At the r2SCAN level, rhombohedral Zn<sub>12</sub>Ag<sub>5</sub>Sr<sub>2</sub> in R-3m shows a unit cell volume (hexagonal axes, 57 atoms) of 1007 Å³. At the r2SCAN level, tetragonal Pt<sub>2</sub>Na<sub>3</sub>KH<sub>4</sub> in P-4m2 shows a unit cell volume of 185.1 Å³ and a number of formula units Z of 1.